{"compound": "Na2Pb4TbTl", "space_group": "P4/mmm", "method": "a learned potential, Reuss's bound at 300 K, on a structure that the potential relaxed and DFT didn't", "Reuss bulk modulus at room temperature from a machine-learning interatomic potential [GPa]": 36.6}
{"compound": "Ga3LiNi2", "space_group": "Immm", "method": "a learned potential, Reuss's bound at 300 K, on a structure that the potential relaxed and DFT didn't", "Reuss bulk modulus at room temperature from a machine-learning interatomic potential [GPa]": 102.2}
{"compound": "NaPb2Tm", "space_group": "P4/mmm", "method": "PET-OMat, Reuss's bound at 300 K (on a structure that the potential relaxed and DFT didn't)", "Reuss bulk modulus at room temperature from a machine-learning interatomic potential [GPa]": 30}
{"compound": "B2BeC2", "space_group": "P2_12_12_1", "method": "a learned potential, Reuss's bound at 300 K, on a structure that the potential relaxed and DFT didn't", "Reuss bulk modulus at room temperature from a machine-learning interatomic potential [GPa]": 155.2}